At the r2SCAN meta-GGA level, LaPtZr [P4/nmm] shows a modulus of the zirconium nuclear quadrupole coupling e²Qq/h of 23.5 MHz and a highest NQR transition frequency for Zr of 7.05 MHz.

According to r2SCAN meta-GGA, Au4InSc [Cmmm] has a modulus of the indium nuclear quadrupole coupling e²Qq/h of 64.1 MHz and a highest NQR transition frequency for In of 10.4 MHz.